Calculated properties

[DFT (r2SCAN)] Bi2Mg6O9 (P-1): volume of the unit cell (34 atoms) = 394.4 Å³
[PET-OMat-S (machine-learned potential)] ZrTaFe3Co (R3m): volume of the unit cell (hexagonal axes, Z = 3) = 245.3 Å³, volume per atom = 13.63 Å³
[DFT (r2SCAN)] NaInF4 (P2/c): volume of the unit cell (12 atoms) = 166.9 Å³, volume per atom = 13.91 Å³
[r2SCAN+rVV10] Tl2AgAsSe4 (I-42m): volume of the unit cell (16 atoms) = 426.7 Å³
[hybrid DFT (HSE06)] Mg2NiPdO6 (R3): volume of the unit cell (hexagonal axes) = 294.4 Å³, number of atoms in the cell = 30
[DFT (r2SCAN)] orthorhombic LaYO3 (Pnma): volume of the unit cell (20 atoms) = 305.6 Å³, volume per atom = 15.28 Å³
[DFT (PBE)] K2Na2H4SeS3 (Cm): volume of the unit cell = 528.2 Å³, number of formula units Z = 2, volume per atom = 22.01 Å³
[rev-vdW-DF2] PmO(NO3) (Pmmn): volume of the unit cell (12 atoms) = 145.2 Å³
[SOGGA] wurtzite gallium mononitride (P63mc): volume of the unit cell (4 atoms) = 45.08 Å³
[PET-OMAD-S (machine-learned potential)] HfSnTe4 (Imma): volume of the unit cell = 747.6 Å³, number of atoms in the cell = 24
[PBE+D3(BJ)] Sr2OTe (R-3m): volume of the unit cell (hexagonal axes, 12 atoms) = 307.7 Å³
[DFT (PBEsol)] K4H4TeS3 (P1): volume of the unit cell (Z = 1) = 268.5 Å³